1. indium aluminum nitride InAlN2 in #122, conduction-band electrons: HSE06+SOC highest power factor over relaxation time (300 K) 1.9 ×10¹⁰ W/(m K² s), highest power factor over relaxation time (600 K) 5.3 ×10¹⁰ W/(m K² s), highest power factor over relaxation time (900 K) 9.5 ×10¹⁰ W/(m K² s)
2. Ca3PCl3 in Pm-3m: HSE06 electronic permittivity 3.87, refractive index 1.97, birefringence 0.000, reflectance below the gap 0.106, electronic polarisability 21.1 Å³ per formula unit
3. BiMg2AlMo6O24 in #7: r²SCAN shear modulus 25 GPa, Young's modulus 56 GPa
4. ZnB4N4 in #187: r²SCAN+rVV10 density 3.09 g/cm³, energy above competing phases 37 meV/atom, cohesive energy 6.34 eV/atom, states at Fermi level 0.04 per eV per atom
5. α-vanadium(V) oxide, F_O center, site 4e at 0.25 0.1 0.49: r²SCAN+rVV10 with HSE06 band edges transition level above valence band (+1/0) 2.43 eV, transition level below conduction band (+1/0) 0.83 eV
6. scandium titanium oxide ScTi2O5 in #9: GW (G₀W₀@r²SCAN) distance between the two spins' conduction bottoms 0.12 eV, quasiparticle weight at valence top 0.59, quasiparticle weight at conduction bottom 0.63
7. manganese vanadium oxide Mn6VO12 in #148: r²SCAN+U formation energy -1.96 eV per atom
8. Sc-Ru-Sn compound Sc4Ru3Sn in #166, 119Sn Mössbauer parameters: r²SCAN isomer shift against CaSnO3 or SnO2 (Sn) 1.69 mm/s, quadrupole splitting (Sn) 0.07 mm/s, field gradient Vzz (Sn) -0.86 ×10²¹ V/m², field gradient's asymmetry (Sn) 0.00